Calculated properties

Q: What does PBE give for Ag₂Te (space group P6₃/mmc, hexagonal)?
A: The volume of the conventional unit cell (Z = 4) is 908.4 Å³.

Q: What does r2SCAN+U give for Sr2Cu2O5 (space group Pnma)?
A: The volume of the conventional unit cell (Z = 8) is 1053 Å³.